compound, symmetry, functional, result
PS2, C2/m, MACE-MPA-0+D3(BJ) (machine-learned potential), volume of the unit cell 247.3 Å³; number of atoms in the cell 12; volume per atom 20.61 Å³
Ba2Au3Pb4As, P-4m2, HSE, volume of the unit cell (10 atoms) 290.1 Å³
wurtzite CdSe, P63mc, r²SCAN, volume of the unit cell (Z = 2) 116.0 Å³
W7Ta, C2/m, GFN1-xTB (tight binding), volume of the unit cell 265.4 Å³; number of atoms in the cell 16; volume per atom 16.59 Å³
Sr2TeBrCl, P3m1, HSE06+D3(BJ), volume of the unit cell (5 atoms) 161.3 Å³
CuGe3Si, P-3m1, SCAN, volume of the unit cell (30 atoms) 592.2 Å³; volume per atom 19.74 Å³
Hf4TiSi5, Immm, GGA-PBEsol, volume of the unit cell 363.9 Å³; number of formula units Z 2
CuNi4Al5, P4/mmm, PET-OMat-S (machine-learned potential), volume of the unit cell 122.4 Å³; number of atoms in the cell 10; volume per atom 12.24 Å³